Ga6NSb5 in P31m
functional: r2SCAN
conventional cell volume (12 atoms): 299.7 Å³

NaCl-type BaO
functional: BEEF-vdW
conventional cell volume (8 atoms): 175.9 Å³

Al2AsGaSb2 in Imm2
functional: PET-OMat-S (machine-learned potential)
conventional cell volume (12 atoms): 335.2 Å³

Gd-Ag-In compound GdAg6In in Fm-3m
functional: r2SCAN
conventional cell volume (32 atoms): 621.4 Å³

Sc-Hf-Pd-Pt compound Sc2Hf2Pd9Pt3 in I4/mmm
functional: PET-OMat-S (machine-learned potential)
conventional cell volume: 515.6 Å³
number of atoms in the cell: 32

palladium copper oxide PdCuO2 in R-3m
functional: PET-OMat-S (machine-learned potential)
conventional cell volume (hexagonal axes): 137.2 Å³
number of atoms in the cell: 12

Mo-Rh-Zn compound MoRh2Zn in P4/mmm
functional: PBEsol
conventional cell volume: 54.98 Å³
number of atoms in the cell: 4

Al2AsIn3Sb4 in R3m
functional: PET-OMAD-S (machine-learned potential)
conventional cell volume (hexagonal axes): 930.1 Å³
number of formula units Z: 3
volume per atom: 31.00 Å³

Ba-Sr-Cu compound BaSr2Cu4 in Immm
functional: PBEsol
conventional cell volume (Z = 2): 355.5 Å³
volume per atom: 25.39 Å³

calcium ruthenium iron phosphide CaRuFeP2 in I-4m2
functional: SCAN
conventional cell volume: 152.3 Å³
number of atoms in the cell: 10

Ir-Pd-Zn-Ga compound IrPdZnGa in F-43m
functional: MACE-MPA-0 (machine-learned potential)
conventional cell volume (16 atoms): 228.2 Å³

lanthanum nickel oxide La2Ni2O7 in Fd-3m
functional: HISS
conventional cell volume (88 atoms): 1035 Å³

InSc2Al2N5 in Imm2
functional: PET-OMAD-S (machine-learned potential)
conventional cell volume: 256.5 Å³
number of formula units Z: 2

kesterite Ag2S4SnZn
functional: PET-MAD-S 1.6 (machine-learned potential)
conventional cell volume (16 atoms): 368.3 Å³
volume per atom: 23.02 Å³

magnesium tin lead selenide MgSn3PbSe5 in Cm
functional: PBEsol
conventional cell volume: 515.3 Å³
number of formula units Z: 2
volume per atom: 25.76 Å³

potassium sodium zinc hydride KNa2ZnH5 in I4/mcm
functional: r2SCAN
conventional cell volume (Z = 4): 493.9 Å³
volume per atom: 13.72 Å³